First-principles data

| formula | space group | functional | remark | result |
|---|---|---|---|---|
| Bi<sub>2</sub>FeO<sub>6</sub> | P321 | r2SCAN+U | - | conventional cell volume 698.8 Å³; number of formula units Z 6 |
| HfPtSi<sub>2</sub> | Pmmm | PET-MAD-S 1.6 (machine-learned potential) | doubtful | conventional cell volume 61.59 Å³; number of formula units Z 1 |
| Zn<sub>2</sub>Al<sub>7</sub> | P-31m | r²SCAN | - | cell volume V 141.4 Å³; number of formula units Z 1 |
| Li3AuO2 | Fmmm | r²SCAN | - | volume of the unit cell 578.9 Å³; number of formula units Z 8 |
| ordered Ta<sub>2</sub>Ge<sub>0.5</sub>Si<sub>0.5</sub> | I422 | PET-OMat-S (machine-learned potential) | - | unit cell volume 198.8 Å³; number of atoms in the cell 12; volume per atom 16.57 Å³ |
| TaPt3 | Pm-3m | r²SCAN | - | volume of the conventional unit cell 62.56 Å³; number of formula units Z 1; volume per atom 15.64 Å³ |
| CsLiCl<sub>2</sub> | P4/nmm | MACE-MPA-0+D3(BJ) (machine-learned potential) | - | cell volume V 225.1 Å³; number of formula units Z 2; volume per atom 28.14 Å³ |
| Lu<sub>2</sub>AlNbO<sub>7</sub> | Cm | LAK | - | cell volume (Z = 2) 319.6 Å³ |
| CdBe2HgTe4 | I-4 | SevenNet-l3i5 (machine-learned potential) | - | volume of the unit cell (16 atoms) 467.9 Å³ |
| HfCu<sub>2</sub> | I4/mmm | PBEsol | - | conventional cell volume (6 atoms) 88.12 Å³; volume per atom 14.69 Å³ |
| Al<sub>2</sub>Am<sub>6</sub>SiS<sub>14</sub> | P3 | r²SCAN | - | unit cell volume (Z = 1) 507.2 Å³ |
| PtNi<sub>3</sub>Si<sub>4</sub> | P4/mmm | PET-OMat-S (machine-learned potential) | - | volume of the conventional unit cell 96.78 Å³; number of atoms in the cell 8; volume per atom 12.10 Å³ |